Calculated properties

When OsGa2 (space group Fddd) is calculated with r²SCAN, the electronic permittivity is 22.1, the ionic permittivity is 32.3, the refractive index is 4.70, the birefringence is 0.262, the reflectance below the gap is 0.421 and the electronic polarisability is 8.86 Å³ per formula unit. When Br_Se in 3R-GaSe (3a position with (x, y, z) = (0, 0, 0.29)) is calculated with r2SCAN+rVV10 with HSE06 band edges, the emission width at 300 K (hole capture at charge 0) is 0.46 eV. We ran PET-MAD-S 1.6 (machine-learned potential) on Ga₂AlB₃N₂P₄ (space group Cm) and found that its lowest optical phonon at the zone centre (negative if imaginary) is 85.28 cm⁻¹. When C₂₂H₃₀MgN₄O₁₂ (space group P1̄) is calculated with r2SCAN+rVV10, the electron density of states mass is 10 m_e, the effective density of conduction states at 300 K is 8e+20 per cm³, the distance to the next conduction band is 0.06 eV, the hole mass is 8.5 m_e, the hole density of states mass is 9.7 m_e and the effective density of valence states at 300 K is 7.6e+20 per cm³.